Calculated properties

crystal & space group & method & DOS at E$_F$ [per eV per atom] \\
\hline
PtSr$_3$Ba & #36 & r2SCAN+rVV10 & 0.63 \\